Calculated properties

[r2SCAN+rVV10] C14H20N2NaO2P in Cc: theoretical band gap = 3.23 eV
[r2SCAN] Y3Tl in Pm-3m, (111)-plane biaxial strain: +0.75%: theoretical band gap = 0.00 eV